Simulation summary

ilmenite-type TiSnO3 [R-3, rhombohedral], v_{Ti}, growth conditions giving the lowest defect formation energy
functional: r²SCAN+rVV10 with HSE06 band edges
remark: further charges may be stable
defect formation energy with E_F halfway between the VBM and CBM: 2.80 eV

F5 Rh1 Zn1 [C2/c, monoclinic], v_{F}, 4e site at (0, 0.12, 0.25), most favorable growth conditions for the defect
functional: r²SCAN with HSE06 band edges
defect formation energy with E_F halfway between the VBM and CBM: 1.27 eV

Ag3AsS4 (silver thioarsenate) [Pmn21, orthorhombic], Ni_{As}, growth conditions giving the lowest defect formation energy
functional: r²SCAN with HSE06 band edges
defect formation energy with E_F halfway between the VBM and CBM: 1.88 eV

CuAlCl4 (cuprous aluminum tetrachloride) [P-42c, tetragonal], Cu_{i}, growth conditions giving the lowest defect formation energy
functional: r²SCAN with HSE06 band edges
defect formation energy with E_F halfway between the VBM and CBM: 2.03 eV

B1 strontium selenide, Y_{Sr}, growth conditions giving the lowest defect formation energy
functional: r²SCAN+rVV10 with HSE06 band edges
remark: further charges may be stable
defect formation energy with E_F halfway between the VBM and CBM: -0.93 eV

Y2TeSe2 [Immm], Zr on Y's site, in the growth that favours it most
functional: r²SCAN+rVV10 with HSE06 band edges
remark: further charges may be stable
defect formation energy with E_F halfway between the VBM and CBM: 0.17 eV

As2 Mg1 [I4122, tetragonal], P_{As}, growth conditions giving the lowest defect formation energy
functional: r²SCAN with HSE06 band edges
defect formation energy with E_F halfway between the VBM and CBM: 0.12 eV

ordered In1.5Al0.5O3 [R-3, rhombohedral], N_{O}, 18f position, fractional coordinates 0.02, 0.2, 0.4, synthesis conditions most favouring the defect
functional: r²SCAN with HSE06 band edges
defect formation energy with E_F halfway between the VBM and CBM: 3.04 eV

As1 Cs1 Se2 [Pbca, orthorhombic], F_{Se}, 8c site at fractional coordinates (0.14, 0.03, 0.42), growth optimized for forming this defect
functional: r²SCAN+rVV10 with HSE06 band edges
defect formation energy with E_F halfway between the VBM and CBM: 1.02 eV

In2AlAs3 [I-4m2], C on As's site, site 4f at 0 0.5 0.57, in the growth that favours it most
functional: r²SCAN+rVV10 with HSE06 band edges
defect formation energy with E_F halfway between the VBM and CBM: 2.04 eV

Cu3 Nb1 S2 Se2 [Cmm2, orthorhombic], Se_{S}, growth conditions giving the lowest defect formation energy
functional: r²SCAN with HSE06 band edges
defect formation energy with E_F halfway between the VBM and CBM: 0.03 eV

2H-silver cobalt oxide [P63/mmc, hexagonal], v_{O}, growth conditions giving the lowest defect formation energy
functional: r²SCAN with HSE06 band edges
remark: further charges may be stable
defect formation energy with E_F halfway between the VBM and CBM: 2.43 eV

Mg2 P4 Si1 Sn1 [I-4, tetragonal], Li_{Mg}, 2c site at fractional coordinates (0, 0.5, 0.25), growth optimized for forming this defect
functional: r²SCAN with HSE06 band edges
remark: further charges may be stable
defect formation energy with E_F halfway between the VBM and CBM: 0.65 eV

Ag1 Bi1 Ca2 S4 [Fmm2, orthorhombic], La_{Ca}, growth conditions giving the lowest defect formation energy
functional: r²SCAN with HSE06 band edges
defect formation energy with E_F halfway between the VBM and CBM: 0.48 eV

NaPO3 [P-1], Mg on Na's site, site 2i at 0.26 0.48 0.01, in the growth that favours it most
functional: r²SCAN with HSE06 band edges
remark: further charges may be stable
defect formation energy with E_F halfway between the VBM and CBM: 0.58 eV

La3 O6 Y1 [Ia-3, cubic], Mg_{La}, growth conditions giving the lowest defect formation energy
functional: r²SCAN with HSE06 band edges
defect formation energy with E_F halfway between the VBM and CBM: 1.65 eV